Simulation summary

- monoclinic Y4PSeS2 (P2/m): r2SCAN T_lum (film thickness 10 nm) 81 %, spectral width of the indefinite-permittivity range 0.00 eV, average interband dielectric loss factor ε″ over the 800–2500 nm band 12